Compound, Space group, Method, Result
InCdF3, C2/m, r2SCAN+rVV10, 4d-projected electron count per Cd site in the occupied bands 10; normalized first moment of the occupied Cd 4d projected density of states about the VBM -8.24 eV; 5s-projected electron count per In site in the occupied bands 1.5; normalized first moment of the occupied In 5s projected density of states about the VBM -2.63 eV; 5p-projected electron count per In site in the occupied bands 0.8; normalized first moment of the occupied In 5p projected density of states about the VBM -4.04 eV
TiP-type HfAs, -, r²SCAN, 5d-projected electron count per Hf site in the occupied bands 3.1; 4s-projected electron count per As site in the occupied bands 1.5; EF-referenced center of mass of the occupied As 4s partial DOS -12.20 eV; 4p-projected electron count per As site in the occupied bands 3.8; EF-referenced center of mass of the occupied As 4p partial DOS -4.26 eV